Simulation summary

zinc tungsten gallium oxide glass (W/(Zn+W+Ga) = 0.2, Ga/(Zn+W+Ga) = 0.18)
functional: r2SCAN+rVV10
remark: a learned potential made the glass
Cahill-Pohl minimum thermal conductivity at 300 K: 0.80 W m⁻¹ K⁻¹
Cahill–Pohl κ_min in the high-temperature limit: 0.87 W m⁻¹ K⁻¹
longitudinal sound velocity: 4.20 km s⁻¹
transverse sound velocity: 2.18 km s⁻¹

V5Na3Se10 (No. 1)
functional: r2SCAN
E_above_hull: 0.0 meV/atom
cohesive energy E_c: 3.95 eV/atom
density ρ: 4.59 g/cm3
experiment: Na0.6VSe2 (alloy, type I, Na0.55TiS2 type, R3m): density = 4.76 g/cm³ (300 K, X-ray density, X-ray diffraction)

C2CuN2Se2 (No. 12), at 0.5 GPa
functional: rVV10
remark: doubtful
magnetic moment: 0.00 Bohr magnetons per atom

Zn2SnGeW2O12 (No. 147)
functional: r2SCAN
average volume per atom: 10.7 Å3/atom